crystal  symmetry  theory  effective mass of electrons [m0]
Na2LiSbSe4  I-4  HSE06  0.62
Tl3Y2PuS6  C2/m  r2SCAN+rVV10  17.00
galaxite (MnAl2O4)  -  r2SCAN+U  0.39
Tl5BiSe4  #12  r2SCAN+rVV10  0.25